monoclinic SrSi7N10 [Pc], Tb dopant on a Sr site (Tb_Sr), in the growth that favours it most by r²SCAN with HSE06 band edges -> formation energy with Fermi level at valence band top (charge +1) -1.28 eV, formation energy with Fermi level at valence band top (charge 0) 2.73 eV, formation energy with Fermi level at valence band top (charge -1) 7.20 eV, formation energy with Fermi level at valence band top (charge -2) 11.75 eV, formation energy with Fermi level at valence band top (charge -3) 16.31 eV
KTP-type potassium germanyl phosphate, native K interstitial (K_i), in the growth that favours it most by r²SCAN with HSE06 band edges (remark: further charges may be stable) -> formation energy with Fermi level at valence band top (charge +1) -1.92 eV
triclinic Ca2Mg(PO4)2·2H2O [P-1], native Mg interstitial (Mg_i), in the growth that favours it most by r²SCAN with HSE06 band edges (remark: further charges may be stable) -> formation energy with Fermi level at valence band top (charge +2) -2.32 eV, formation energy with Fermi level at valence band top (charge +1) 2.73 eV, formation energy with Fermi level at valence band top (charge 0) 5.81 eV
tetragonal CsRb2CdH5 [I4/mcm], Rb-site vacancy (V_Rb), in equilibrium with the phases into which the crystal would decompose by r²SCAN with HSE06 band edges (remark: further charges may be stable) -> formation energy with Fermi level at valence band top (charge 0) 2.48 eV, formation energy with Fermi level at valence band top (charge -1) 3.34 eV
Mg6Se5S [C2/m], interstitial H, in the growth that favours it most by r²SCAN with HSE06 band edges -> formation energy with Fermi level at valence band top (charge +1) 0.57 eV, formation energy with Fermi level at valence band top (charge -1) 5.03 eV
tetragonal Hf2ZrPt4Sb4 [I-42m], As dopant on a Sb site (As_Sb), site 4e at 0 0 0.27, in the growth that favours it most by r²SCAN with HSE06 band edges -> formation energy with Fermi level at valence band top (charge 0) 0.59 eV
cubic Ca6SnO8 [Fm-3m], native Ca interstitial (Ca_i), in the growth that favours it most by r²SCAN with HSE06 band edges (remark: further charges may be stable) -> formation energy with Fermi level at valence band top (charge +2) -5.85 eV, formation energy with Fermi level at valence band top (charge 0) 2.66 eV
La4Si2O7S3 [I41/amd], O vacancy, site 16h at 0 0.03 0.17, in the growth that favours it most by r²SCAN with HSE06 band edges (remark: further charges may be stable) -> formation energy with Fermi level at valence band top (charge +2) -2.47 eV, formation energy with Fermi level at valence band top (charge +1) -0.21 eV, formation energy with Fermi level at valence band top (charge 0) 1.34 eV
orthorhombic Al5As3S3 [Pmm2], As-site vacancy (V_As), site 1c at 0.5 0 0.26, in the growth that favours it most by r²SCAN with HSE06 band edges (remark: further charges may be stable) -> formation energy with Fermi level at valence band top (charge -3) 8.67 eV
Mg3ZnO4 [P4/mmm], Mg vacancy, site 2h at 0.5 0.5 0.25, in the growth that favours it most by r²SCAN with HSE06 band edges (remark: further charges may be stable) -> formation energy with Fermi level at valence band top (charge +2) 4.61 eV, formation energy with Fermi level at valence band top (charge -1) 4.40 eV, formation energy with Fermi level at valence band top (charge -2) 5.19 eV
hexagonal Al3BC3 [P6_3cm], Mg dopant on an Al site (Mg_Al), site 6c at 0.35 0 0.89, in the growth that favours it most by r²SCAN with HSE06 band edges (remark: further charges may be stable) -> formation energy with Fermi level at valence band top (charge -1) 2.32 eV
tetragonal BaLa2ZnS5 [I4/mcm], Li dopant on a Zn site (Li_Zn), in the growth that favours it most by r²SCAN with HSE06 band edges -> formation energy with Fermi level at valence band top (charge +1) 0.69 eV, formation energy with Fermi level at valence band top (charge 0) 0.89 eV, formation energy with Fermi level at valence band top (charge -1) 1.09 eV
Ag2CdSiSe4 [I-42m], Se vacancy, in the growth that favours it most by r²SCAN+rVV10 with HSE06 band edges -> formation energy with Fermi level at valence band top (charge +2) 1.36 eV, formation energy with Fermi level at valence band top (charge +1) 2.02 eV, formation energy with Fermi level at valence band top (charge 0) 1.74 eV, formation energy with Fermi level at valence band top (charge -1) 2.79 eV, formation energy with Fermi level at valence band top (charge -2) 4.28 eV
beta-C2S, native O interstitial (O_i), in the growth that favours it most by r²SCAN with HSE06 band edges (remark: further charges may be stable) -> formation energy with Fermi level at valence band top (charge 0) 2.71 eV, formation energy with Fermi level at valence band top (charge -1) 5.56 eV, formation energy with Fermi level at valence band top (charge -2) 8.63 eV
cubic Ga8As7P [F-43m], H in an interstitial position (H_i), in the growth that favours it most by r²SCAN with HSE06 band edges -> formation energy with Fermi level at valence band top (charge +1) 1.24 eV, formation energy with Fermi level at valence band top (charge 0) 2.44 eV, formation energy with Fermi level at valence band top (charge -1) 3.06 eV
WZ indium(III) phosphide, S dopant on a P site (S_P), in the growth that favours it most by r²SCAN+rVV10 with HSE06 band edges -> formation energy with Fermi level at valence band top (charge +1) -0.68 eV, formation energy with Fermi level at valence band top (charge 0) 0.79 eV